Computed values

[full matrix elements in PBEsol, on HSE06's bands] Ga2SiTe (space group P-4m2), carriers: electrons: μn computed using full matrix elements = 520 cm²/(V s)